## rhombohedral CaCuGa4Ni2 [R-3m, #166]
DFT (r2SCAN) results
ρλ product along the least favorable axis: 29.0 ×10⁻¹⁶ Ω m²

## tetragonal Ni2PtZn4 [I4/mmm, #139]
DFT (r2SCAN) results
ρλ product along the least favorable axis: 21.1 ×10⁻¹⁶ Ω m²

## VNi2Pt2 [C2/c]
DFT (r2SCAN) results
ρλ product along the least favorable axis: 16.7 ×10⁻¹⁶ Ω m²
spin polarization of the current: 9 %

## orthorhombic Al4SrZn2 [Cmmm, #65]
DFT (r2SCAN) results
ρλ product along the least favorable axis: 27.6 ×10⁻¹⁶ Ω m²

## CaNi3Ge2 [P6/mmm]
DFT (r2SCAN) results
ρλ product along the least favorable axis: 14.1 ×10⁻¹⁶ Ω m²

## hexagonal BaFe2H6 [P6/mmm, #191]
DFT (r2SCAN) results
ρλ product along the least favorable axis: 493 ×10⁻¹⁶ Ω m²